* TlNiUS3 (Cmcm, no. 63): DFT (r2SCAN) degree of transport spin polarisation 100 %
* KTi8O16 (P-1): r2SCAN+U degree of transport spin polarisation 100 %